When K₂TiO₃ (potassium metatitanate) in Cmcm is calculated with Boltzmann equation in r²SCAN+U, the κ<sub>C</sub>/(κ<sub>P</sub> + κ<sub>C</sub>) at room temperature (r2SCAN+U phonon BTE) is 19.34 %, the r2SCAN+U Boltzmann-transport phonon thermal conductivity anisotropy factor (highest/lowest direction) at room temperature is 4.00, the κ<sub>lat</sub> along the lowest-conductivity axis (T = 300 K, BTE, r²SCAN+U) is 1.09 W/m-K, the average frequency-normalised phonon broadening at room temperature from r2SCAN+U Boltzmann transport calculations is 7.13 % and the directionally averaged κ<sub>L</sub> at room temperature (BTE, r2SCAN+U) is 2.27 W/m-K.